{"formula": "(111) C15 NdIr2 surface", "xc": "GGA-PBEsol", "vacuum work function [eV]": 2.96}